Simulation summary

compound; symmetry; functional; result
K2PbBr6 (potassium lead bromide); #128; r2SCAN; "unit cell volume (18 atoms) 614.4 Å³; volume per atom 34.13 Å³"
CaLa2Pt2; P4/mbm; r2SCAN; unit cell volume (Z = 2) 265.5 Å³
Cs2In2TeS3; #8; r2SCAN+rVV10; "unit cell volume 571.2 Å³; number of atoms in the cell 16"
Rb2K5Au3O2 (rubidium potassium gold oxide); #139; r2SCAN; "unit cell volume (Z = 2) 755.5 Å³; volume per atom 31.48 Å³"